Computed values

[r2SCAN meta-GGA] Mg5PdAu2In2 in P4/mbm: indium 5p occupation number per atom = 2.8, centroid of the occupied In 5p PDOS (E_F = 0) = -2.87 eV
[r²SCAN+U] Cs₂NaCoO₄ in P2₁/m: cesium 5p occupation number per atom = 5.9, normalized first moment of the occupied Cs 5p projected density of states about the VBM = -7.70 eV, cobalt 3d occupation number per atom = 6.8, normalized first moment of the occupied Co 3d projected density of states about the VBM = -4.21 eV, oxygen 2p occupation number per atom = 5.0, normalized first moment of the occupied O 2p projected density of states about the VBM = -2.55 eV
[r²SCAN+rVV10] C11H21N2O5P in P21: carbon 2p occupation number per atom = 2.9, normalized first moment of the occupied C 2p projected density of states about the VBM = -4.72 eV, hydrogen 1s occupation number per atom = 0.7, normalized first moment of the occupied H 1s projected density of states about the VBM = -4.89 eV, phosphorus 3p occupation number per atom = 1.2, normalized first moment of the occupied P 3p projected density of states about the VBM = -5.93 eV
[r²SCAN+rVV10] CrSb2Se4 in C2/m: chromium 3d occupation number per atom = 4.8, centroid of the occupied Cr 3d PDOS (E_F = 0) = -2.39 eV, antimony 5s occupation number per atom = 1.9, centroid of the occupied Sb 5s PDOS (E_F = 0) = -9.49 eV, antimony 5p occupation number per atom = 2.5, selenium 4p occupation number per atom = 4.5
[r2SCAN meta-GGA] Ba₃Sr₂Au₄ in C2/m: barium 5p occupation number per atom = 6.0, centroid of the occupied Ba 5p PDOS (E_F = 0) = -14.29 eV, gold 5d occupation number per atom = 9.9, centroid of the occupied Au 5d PDOS (E_F = 0) = -4.77 eV
[r²SCAN+rVV10] C₁₇H₁₂BrNO in P1̄: carbon 2p occupation number per atom = 2.8, normalized first moment of the occupied C 2p projected density of states about the VBM = -4.90 eV, hydrogen 1s occupation number per atom = 0.7, normalized first moment of the occupied H 1s projected density of states about the VBM = -6.05 eV, oxygen 2p occupation number per atom = 4.7, normalized first moment of the occupied O 2p projected density of states about the VBM = -3.29 eV
[r2SCAN meta-GGA] ScZnInGa in Pmmm: indium 5p occupation number per atom = 2.4, centroid of the occupied In 5p PDOS (E_F = 0) = -3.50 eV, gallium 4s occupation number per atom = 1.2, centroid of the occupied Ga 4s PDOS (E_F = 0) = -6.32 eV, gallium 4p occupation number per atom = 2.5, centroid of the occupied Ga 4p PDOS (E_F = 0) = -3.09 eV
[r2SCAN meta-GGA] CuNiCoS4 in Imma: sulfur 3p occupation number per atom = 4.6, centroid of the occupied S 3p PDOS (E_F = 0) = -4.23 eV
[r²SCAN+rVV10] BaCaAuBi in F4̄3m: barium 5p occupation number per atom = 6.0, normalized first moment of the occupied Ba 5p projected density of states about the VBM = -13.59 eV, gold 5d occupation number per atom = 9.9, normalized first moment of the occupied Au 5d projected density of states about the VBM = -3.81 eV, bismuth 6s occupation number per atom = 1.8, normalized first moment of the occupied Bi 6s projected density of states about the VBM = -10.12 eV
[r2SCAN meta-GGA] LiTl3Te2S6 in C2/m: thallium 6s occupation number per atom = 1.8, normalized first moment of the occupied Tl 6s projected density of states about the VBM = -4.72 eV, thallium 6p occupation number per atom = 1.0, tellurium 5s occupation number per atom = 2.0, normalized first moment of the occupied Te 5s projected density of states about the VBM = -11.45 eV, tellurium 5p occupation number per atom = 3.0
[r2SCAN meta-GGA] MgIn₆Ga in P4/mmm: indium 5s occupation number per atom = 1.3, centroid of the occupied In 5s PDOS (E_F = 0) = -4.77 eV, indium 5p occupation number per atom = 1.9, centroid of the occupied In 5p PDOS (E_F = 0) = -3.61 eV, gallium 4s occupation number per atom = 1.5, centroid of the occupied Ga 4s PDOS (E_F = 0) = -4.81 eV
[r2SCAN meta-GGA] Sr2Rh4Bi3Sb in P-4m2: rhodium 4d occupation number per atom = 8.6, centroid of the occupied Rh 4d PDOS (E_F = 0) = -2.32 eV, bismuth 6s occupation number per atom = 1.7, centroid of the occupied Bi 6s PDOS (E_F = 0) = -11.57 eV, bismuth 6p occupation number per atom = 3.5, centroid of the occupied Bi 6p PDOS (E_F = 0) = -3.47 eV
[r2SCAN meta-GGA] Y₄AuTeS₂ in P2/m: tellurium 5p occupation number per atom = 4.5, centroid of the occupied Te 5p PDOS (E_F = 0) = -4.17 eV, sulfur 3p occupation number per atom = 4.7, centroid of the occupied S 3p PDOS (E_F = 0) = -5.26 eV
[r2SCAN meta-GGA] Y2PtAl3 in P63/mmc: yttrium 4d occupation number per atom = 2.1, centroid of the occupied Y 4d PDOS (E_F = 0) = -2.26 eV, platinum 5d occupation number per atom = 9.0, centroid of the occupied Pt 5d PDOS (E_F = 0) = -3.94 eV, aluminum 3p occupation number per atom = 2.3, centroid of the occupied Al 3p PDOS (E_F = 0) = -3.23 eV
[r²SCAN+rVV10] C₄H₁₀Bi in P2₁/c: hydrogen 1s occupation number per atom = 0.7, normalized first moment of the occupied H 1s projected density of states about the VBM = -5.88 eV
[r2SCAN meta-GGA] CoPdGa₂ in P4/mmm: gallium 4p occupation number per atom = 2.3, centroid of the occupied Ga 4p PDOS (E_F = 0) = -4.56 eV
[r2SCAN meta-GGA] Ti₂Mo₄Al₃C₃ in C2/c: titanium 3d occupation number per atom = 2.9, centroid of the occupied Ti 3d PDOS (E_F = 0) = -2.67 eV, molybdenum 4d occupation number per atom = 5.2, centroid of the occupied Mo 4d PDOS (E_F = 0) = -3.42 eV, aluminum 3p occupation number per atom = 2.2, centroid of the occupied Al 3p PDOS (E_F = 0) = -3.37 eV
[r²SCAN+rVV10] La5Sb4S in Immm: lanthanum 5d occupation number per atom = 2.0, lanthanum 4f occupation number per atom = 0.2, centroid of the occupied La 4f PDOS (E_F = 0) = -1.83 eV, antimony 5s occupation number per atom = 1.5, centroid of the occupied Sb 5s PDOS (E_F = 0) = -8.98 eV, antimony 5p occupation number per atom = 3.7
[r2SCAN meta-GGA] ScPd₃Ga₂ in P3̄m1: gallium 4p occupation number per atom = 2.3, centroid of the occupied Ga 4p PDOS (E_F = 0) = -3.54 eV
[r2SCAN meta-GGA] Ti₄Ta₂Zn₃C₃ in C2/c: carbon 2p occupation number per atom = 3.4, centroid of the occupied C 2p PDOS (E_F = 0) = -4.00 eV
[r²SCAN+rVV10] Tl₂YGaI₆ in R3: gallium 4p occupation number per atom = 1.1, iodine 5p occupation number per atom = 5.3, normalized first moment of the occupied I 5p projected density of states about the VBM = -1.92 eV
[r2SCAN meta-GGA] HfZrFe₂Ir₂Al₂ in P4̄m2: hafnium 5d occupation number per atom = 3.1, normalized first moment of the occupied Hf 5d projected density of states about the VBM = -3.14 eV, zirconium 4d occupation number per atom = 3.1, normalized first moment of the occupied Zr 4d projected density of states about the VBM = -3.06 eV, iron 3d occupation number per atom = 7.0, normalized first moment of the occupied Fe 3d projected density of states about the VBM = -1.32 eV
[r²SCAN+U] CsCeBr₄ in Cmcm: cesium 5p occupation number per atom = 6.0, normalized first moment of the occupied Cs 5p projected density of states about the VBM = -7.53 eV, cerium 5d occupation number per atom = 1.6, cerium 4f occupation number per atom = 1.2, normalized first moment of the occupied Ce 4f projected density of states about the VBM = -0.14 eV, bromine 4p occupation number per atom = 5.5
[r2SCAN meta-GGA] Ca₃Mg₃Zn₂ in P6̄2m: zinc 3d occupation number per atom = 10, centroid of the occupied Zn 3d PDOS (E_F = 0) = -7.30 eV
[r2SCAN meta-GGA] SrAg₂As₂ in I4/mmm: silver 4d occupation number per atom = 9.8, centroid of the occupied Ag 4d PDOS (E_F = 0) = -5.18 eV, arsenic 4s occupation number per atom = 1.8, centroid of the occupied As 4s PDOS (E_F = 0) = -11.38 eV, arsenic 4p occupation number per atom = 4.2, centroid of the occupied As 4p PDOS (E_F = 0) = -3.47 eV
[r²SCAN+rVV10] C₂₁H₁₅FO₂ in P2₁: carbon 2p occupation number per atom = 2.8, normalized first moment of the occupied C 2p projected density of states about the VBM = -4.48 eV, hydrogen 1s occupation number per atom = 0.7, normalized first moment of the occupied H 1s projected density of states about the VBM = -5.33 eV, oxygen 2p occupation number per atom = 4.4, normalized first moment of the occupied O 2p projected density of states about the VBM = -3.97 eV
[r2SCAN meta-GGA] VRhIr6 in P4/mmm: vanadium 3d occupation number per atom = 3.8, centroid of the occupied V 3d PDOS (E_F = 0) = -2.59 eV, rhodium 4d occupation number per atom = 8.2, centroid of the occupied Rh 4d PDOS (E_F = 0) = -3.31 eV, iridium 5d occupation number per atom = 7.8, centroid of the occupied Ir 5d PDOS (E_F = 0) = -3.79 eV
[r2SCAN meta-GGA] Mn3NiIr12 in P4/mmm: manganese 3d occupation number per atom = 5.6, centroid of the occupied Mn 3d PDOS (E_F = 0) = -2.95 eV, nickel 3d occupation number per atom = 8.7, centroid of the occupied Ni 3d PDOS (E_F = 0) = -2.60 eV, iridium 5d occupation number per atom = 7.9, centroid of the occupied Ir 5d PDOS (E_F = 0) = -3.61 eV
[r2SCAN meta-GGA] LaIrInGa₄ in P4/mmm: lanthanum 5d occupation number per atom = 2.6, centroid of the occupied La 5d PDOS (E_F = 0) = -2.74 eV, lanthanum 4f occupation number per atom = 0.2, centroid of the occupied La 4f PDOS (E_F = 0) = -1.45 eV, iridium 5d occupation number per atom = 8.0, centroid of the occupied Ir 5d PDOS (E_F = 0) = -3.07 eV
[r2SCAN meta-GGA] BaIn₂Sn₂ in I4/mmm: tin 5s occupation number per atom = 1.5, centroid of the occupied Sn 5s PDOS (E_F = 0) = -7.21 eV, tin 5p occupation number per atom = 2.9, centroid of the occupied Sn 5p PDOS (E_F = 0) = -2.90 eV
[r²SCAN+rVV10] ZnInCl₅ in C2/c: zinc 3d occupation number per atom = 10, normalized first moment of the occupied Zn 3d projected density of states about the VBM = -5.03 eV, indium 5s occupation number per atom = 0.8, normalized first moment of the occupied In 5s projected density of states about the VBM = -6.39 eV, indium 5p occupation number per atom = 1.4, chlorine 3p occupation number per atom = 5.5
[r2SCAN meta-GGA] Dy₂OS₂ in P2₁/c: dysprosium 5d occupation number per atom = 1.6, normalized first moment of the occupied Dy 5d projected density of states about the VBM = -3.23 eV, oxygen 2p occupation number per atom = 4.9, normalized first moment of the occupied O 2p projected density of states about the VBM = -3.15 eV, sulfur 3p occupation number per atom = 4.8, normalized first moment of the occupied S 3p projected density of states about the VBM = -1.78 eV